DFT results

Q: What does HSEsol give for Pb7BeGa16Te16Se16 [P1]?
A: The net magnetic moment is 0.00 μB/formula unit.

Task: estimate the DFT-r2SCAN result for Re5RuN2 [Pmm2].
Answer: total spin moment 0.00 μB per formula unit